rev-vdW-DF2 run on vanadium disulfide (VS2) (Fmm2, no. 42) (remark: other calculations of this phase find no net moment) finished: total magnetic moment = 0.71 μB per formula unit
r2SCAN+rVV10 run on tetragonal SiS2 (I-42d) finished: total spin moment = 0.00 μB per formula unit